First-principles data

When Ca₂Ga₃Ir (P6₃/mmc) is calculated with r²SCAN, the volume of the unit cell is 226.0 Å³, the number of formula units Z is 2 and the volume per atom is 18.83 Å³.
When YZr2Ni (P4mm) is calculated with DFT-LDA, the volume of the unit cell (Z = 1) is 80.53 Å³.
When Co₄Fe₃Ge (P4/mmm) is calculated with r²SCAN, the volume of the unit cell (Z = 1) is 92.40 Å³.
We ran r²SCAN+rVV10 on IPo₅Te₄ (C2/m) and found that its volume of the unit cell (Z = 2) is 723.4 Å³.